Computed values

r2SCAN predicts that Y2PtGa in P4/mmm has an interband part of Im ε(ω) at a photon energy of 0.5 eV of 74, an interband part of Im ε(ω) at a photon energy of 0.75 eV of 28, an interband part of Im ε(ω) at a photon energy of 1 eV of 19, an interband part of Im ε(ω) at a photon energy of 1.25 eV of 15, an interband part of Im ε(ω) at a photon energy of 1.5 eV of 15 and an interband part of Im ε(ω) at a photon energy of 2 eV of 15.
r2SCAN predicts that Fe2AuAl in P4mm, No. 99 has an interband part of Im ε(ω) at a photon energy of 3 eV of 13 and an interband part of Im ε(ω) at a photon energy of 5 eV of 8.0.
r2SCAN gives SrPdPtSn in R3m, No. 160 an interband part of Im ε(ω) at a photon energy of 3 eV of 5.3 and an interband part of Im ε(ω) at a photon energy of 5 eV of 4.7.
r2SCAN gives Ti2Bi in I4/mmm, No. 139 an interband part of Im ε(ω) at a photon energy of 0.5 eV of 26, an interband part of Im ε(ω) at a photon energy of 0.75 eV of 29, an interband part of Im ε(ω) at a photon energy of 1 eV of 35, an interband part of Im ε(ω) at a photon energy of 1.25 eV of 28, an interband part of Im ε(ω) at a photon energy of 1.5 eV of 27 and an interband part of Im ε(ω) at a photon energy of 2 eV of 28.
r2SCAN+rVV10 predicts that BaSnBi in Cmcm, No. 63 has an interband part of Im ε(ω) at a photon energy of 3 eV of 13 and an interband part of Im ε(ω) at a photon energy of 5 eV of 5.0.
r2SCAN predicts that Pd2Pt3Cu3 in C2/m, No. 12 has an interband part of Im ε(ω) at a photon energy of 3 eV of 12 and an interband part of Im ε(ω) at a photon energy of 5 eV of 5.1.
r2SCAN gives Hf3Zr3PtBi2 in P-62m, No. 189 an interband part of Im ε(ω) at a photon energy of 3 eV of 13 and an interband part of Im ε(ω) at a photon energy of 5 eV of 10.
r2SCAN predicts that HfZrRh in Cmcm has an interband part of Im ε(ω) at a photon energy of 3 eV of 17 and an interband part of Im ε(ω) at a photon energy of 5 eV of 9.4.
r2SCAN gives ScMgCuAg in F-43m, No. 216 an interband part of Im ε(ω) at a photon energy of 0.5 eV of 103, an interband part of Im ε(ω) at a photon energy of 0.75 eV of 41, an interband part of Im ε(ω) at a photon energy of 1 eV of 18, an interband part of Im ε(ω) at a photon energy of 1.25 eV of 10, an interband part of Im ε(ω) at a photon energy of 1.5 eV of 7.2 and an interband part of Im ε(ω) at a photon energy of 2 eV of 6.7.
r2SCAN predicts that Sr2RhGa3 in P63/mmc has an interband part of Im ε(ω) at a photon energy of 3 eV of 11 and an interband part of Im ε(ω) at a photon energy of 5 eV of 6.3.
r2SCAN gives Y4SeS3 in P63/mmc an interband part of Im ε(ω) at a photon energy of 3 eV of 1.7 and an interband part of Im ε(ω) at a photon energy of 5 eV of 3.7.
r2SCAN predicts that LaRhAs in I41md, No. 109 has an interband part of Im ε(ω) at a photon energy of 3 eV of 10 and an interband part of Im ε(ω) at a photon energy of 5 eV of 8.8.
r2SCAN gives Sc3Rh4 in R-3 an interband part of Im ε(ω) at a photon energy of 3 eV of 14 and an interband part of Im ε(ω) at a photon energy of 5 eV of 14.
r2SCAN gives BaAu in Pm-3m, No. 221 an interband part of Im ε(ω) at a photon energy of 0.5 eV of 1.7, an interband part of Im ε(ω) at a photon energy of 0.75 eV of 1.1, an interband part of Im ε(ω) at a photon energy of 1 eV of 3.8, an interband part of Im ε(ω) at a photon energy of 1.25 eV of 5.3, an interband part of Im ε(ω) at a photon energy of 1.5 eV of 6.7 and an interband part of Im ε(ω) at a photon energy of 2 eV of 5.9.
r2SCAN gives CaSc4Ag5 in P4/mmm, No. 123 an interband part of Im ε(ω) at a photon energy of 3 eV of 7.3 and an interband part of Im ε(ω) at a photon energy of 5 eV of 5.2.
r2SCAN predicts that Y3Mg2Cu7 in R-3m has an interband part of Im ε(ω) at a photon energy of 0.5 eV of 120, an interband part of Im ε(ω) at a photon energy of 0.75 eV of 53, an interband part of Im ε(ω) at a photon energy of 1 eV of 36, an interband part of Im ε(ω) at a photon energy of 1.25 eV of 25, an interband part of Im ε(ω) at a photon energy of 1.5 eV of 18 and an interband part of Im ε(ω) at a photon energy of 2 eV of 11.
r2SCAN predicts that Fe2NiPd in I4/mmm has an interband part of Im ε(ω) at a photon energy of 0.5 eV of 25, an interband part of Im ε(ω) at a photon energy of 0.75 eV of 10, an interband part of Im ε(ω) at a photon energy of 1 eV of 11, an interband part of Im ε(ω) at a photon energy of 1.25 eV of 17, an interband part of Im ε(ω) at a photon energy of 1.5 eV of 27 and an interband part of Im ε(ω) at a photon energy of 2 eV of 23.
r2SCAN gives Nb3NiAl2N in Fd-3m, No. 227 an interband part of Im ε(ω) at a photon energy of 0.5 eV of 75, an interband part of Im ε(ω) at a photon energy of 0.75 eV of 52, an interband part of Im ε(ω) at a photon energy of 1 eV of 43, an interband part of Im ε(ω) at a photon energy of 1.25 eV of 24, an interband part of Im ε(ω) at a photon energy of 1.5 eV of 31 and an interband part of Im ε(ω) at a photon energy of 2 eV of 20.
r2SCAN gives NbV2Ru3 in P4/mmm an interband part of Im ε(ω) at a photon energy of 0.5 eV of 77, an interband part of Im ε(ω) at a photon energy of 0.75 eV of 66, an interband part of Im ε(ω) at a photon energy of 1 eV of 46, an interband part of Im ε(ω) at a photon energy of 1.25 eV of 38, an interband part of Im ε(ω) at a photon energy of 1.5 eV of 37 and an interband part of Im ε(ω) at a photon energy of 2 eV of 45.
r2SCAN gives Zr3NiP2 in Pnma, No. 62 an interband part of Im ε(ω) at a photon energy of 0.5 eV of 50, an interband part of Im ε(ω) at a photon energy of 0.75 eV of 32, an interband part of Im ε(ω) at a photon energy of 1 eV of 29, an interband part of Im ε(ω) at a photon energy of 1.25 eV of 25, an interband part of Im ε(ω) at a photon energy of 1.5 eV of 23 and an interband part of Im ε(ω) at a photon energy of 2 eV of 18.
r2SCAN predicts that Ca2ScPt3Ge4 in P-4m2, No. 115 has an interband part of Im ε(ω) at a photon energy of 0.5 eV of 64, an interband part of Im ε(ω) at a photon energy of 0.75 eV of 38, an interband part of Im ε(ω) at a photon energy of 1 eV of 26, an interband part of Im ε(ω) at a photon energy of 1.25 eV of 19, an interband part of Im ε(ω) at a photon energy of 1.5 eV of 12 and an interband part of Im ε(ω) at a photon energy of 2 eV of 16.
r2SCAN gives Mg3Ir5B2 in P4/mbm an interband part of Im ε(ω) at a photon energy of 0.5 eV of 61, an interband part of Im ε(ω) at a photon energy of 0.75 eV of 33, an interband part of Im ε(ω) at a photon energy of 1 eV of 21, an interband part of Im ε(ω) at a photon energy of 1.25 eV of 12, an interband part of Im ε(ω) at a photon energy of 1.5 eV of 13 and an interband part of Im ε(ω) at a photon energy of 2 eV of 11.
r2SCAN gives Ag8Ge in I4/mmm, No. 139 an interband part of Im ε(ω) at a photon energy of 3 eV of 3.5 and an interband part of Im ε(ω) at a photon energy of 5 eV of 4.1.
r2SCAN+rVV10 gives La2PdAs in Cmcm, No. 63 an interband part of Im ε(ω) at a photon energy of 0.5 eV of 27, an interband part of Im ε(ω) at a photon energy of 0.75 eV of 15, an interband part of Im ε(ω) at a photon energy of 1 eV of 11, an interband part of Im ε(ω) at a photon energy of 1.25 eV of 14, an interband part of Im ε(ω) at a photon energy of 1.5 eV of 15 and an interband part of Im ε(ω) at a photon energy of 2 eV of 10.
r2SCAN+rVV10 gives Pt2Bi2Te in P21/m, No. 11 an interband part of Im ε(ω) at a photon energy of 3 eV of 15 and an interband part of Im ε(ω) at a photon energy of 5 eV of 7.0.
r2SCAN gives Zn2In2Ga15 in R-3m an interband part of Im ε(ω) at a photon energy of 0.5 eV of 232, an interband part of Im ε(ω) at a photon energy of 0.75 eV of 130, an interband part of Im ε(ω) at a photon energy of 1 eV of 96, an interband part of Im ε(ω) at a photon energy of 1.25 eV of 77, an interband part of Im ε(ω) at a photon energy of 1.5 eV of 54 and an interband part of Im ε(ω) at a photon energy of 2 eV of 29.
r2SCAN gives Y4ZnIn3 in P4/mmm, No. 123 an interband part of Im ε(ω) at a photon energy of 0.5 eV of 22, an interband part of Im ε(ω) at a photon energy of 0.75 eV of 26, an interband part of Im ε(ω) at a photon energy of 1 eV of 30, an interband part of Im ε(ω) at a photon energy of 1.25 eV of 31, an interband part of Im ε(ω) at a photon energy of 1.5 eV of 32 and an interband part of Im ε(ω) at a photon energy of 2 eV of 23.
r2SCAN gives La2MgNi2 in P4/mbm an interband part of Im ε(ω) at a photon energy of 0.5 eV of 91, an interband part of Im ε(ω) at a photon energy of 0.75 eV of 53, an interband part of Im ε(ω) at a photon energy of 1 eV of 42, an interband part of Im ε(ω) at a photon energy of 1.25 eV of 33, an interband part of Im ε(ω) at a photon energy of 1.5 eV of 30 and an interband part of Im ε(ω) at a photon energy of 2 eV of 18.
r2SCAN gives BaY2Zn3 in P4/mmm an interband part of Im ε(ω) at a photon energy of 3 eV of 9.6 and an interband part of Im ε(ω) at a photon energy of 5 eV of 5.0.
r2SCAN predicts that Cu5Sn in C2, No. 5 has an interband part of Im ε(ω) at a photon energy of 3 eV of 9.2 and an interband part of Im ε(ω) at a photon energy of 5 eV of 6.7.
r2SCAN gives EuBe13 in Fm-3c, No. 226 an interband part of Im ε(ω) at a photon energy of 3 eV of 12 and an interband part of Im ε(ω) at a photon energy of 5 eV of 10.
r2SCAN gives La3Ag4Zn2 in C2/m, No. 12 an interband part of Im ε(ω) at a photon energy of 0.5 eV of 70, an interband part of Im ε(ω) at a photon energy of 0.75 eV of 56, an interband part of Im ε(ω) at a photon energy of 1 eV of 49, an interband part of Im ε(ω) at a photon energy of 1.25 eV of 34, an interband part of Im ε(ω) at a photon energy of 1.5 eV of 24 and an interband part of Im ε(ω) at a photon energy of 2 eV of 9.4.